Simulation summary

| crystal | space group | case | functional | remark | result |
|---|---|---|---|---|---|
| GaAl3N2As2 | Cmm2 | - | HSE06 | - | volume 16 Å³ per atom |
| Ba-Mg compound Ba5Mg | P4/mmm | - | r²SCAN | - | elastic constant C11 20.7 GPa; elastic constant C12 2.3 GPa; elastic constant C13 6.7 GPa; elastic constant C33 16.0 GPa; elastic constant C44 8.5 GPa; elastic constant C66 4.9 GPa |
| SrCa(CO3)2 | Pmc21 | La on Sr's site, in the growth that favours it most | r2SCAN with HSE06 band edges | further charges may be stable | formation energy for EF in the middle of the band gap 0.14 eV |
| cobalt telluride (Co5Te6) | - | (10-11) film, about 11 Å thick, with sulfur in place of the outermost tellurium | r²SCAN | - | work function 4.9 eV |
| lithium barium arsenide (Li2BaAs2) | I4/mmm | - | r²SCAN | - | basal-plane hole effective mass 0.52 m_e; mh* along c 0.40 m_e |
| ordered Hf0.125Ti0.875N | Fm-3m | at T = 600 K | r²SCAN | - | cutoff frequency for 50% of the phonon heat transport 93 1/cm; cutoff frequency for 90% of the phonon heat transport 207 1/cm |
| platinum tin selenide (Pt2SnSe3) | P-3m1 | - | HSE06 | - | theoretical E_gap with SO coupling 0.00 eV |
| potassium niobium sulfide (KNbS2) | P63/mmc | - | HSE06 + SOC | - | intrinsic thermopower at 900 K with a scattering rate proportional to the density of states 610 μV/K |
| lead tantalum oxide (PbTa4O11) | R32 | at T = 300 K | r²SCAN | - | lattice contribution to the thermal conductivity 1.8 W/mK; isotopically pure lattice thermal conductivity 1.8 W/mK; κL at 100 nm grain size 1.6 W/mK; phononic thermal diffusivity 0.75 mm²/s; isochoric heat capacity per unit volume 2.43 MJ/(m³ K); heat-capacity-weighted anharmonic linewidth-to-frequency ratio in percent 4.4 |
| Cu17In2 | R-3m | - | r²SCAN | - | volumetric mass density 8.85 g/cm3; energy above the convex hull of competing phases 82 meV atom⁻¹; cohesive energy of the solid 3.67 eV/atom; density of states at the Fermi level 0.32 per eV per atom |
| K2LiAsI6 | R-3 | - | r2SCAN+rVV10 | - | average volume of potassium atoms by Bader partitioning 24.1 Å^3; average volume of lithium atoms by Bader partitioning 4.2 Å^3; average volume of arsenic atoms by Bader partitioning 18.2 Å^3; average volume of iodine atoms by Bader partitioning 49.5 Å^3 |
| PbIBr | Pnma | - | r2SCAN+rVV10 | - | energy separation between the two highest valence bands 0.00 eV |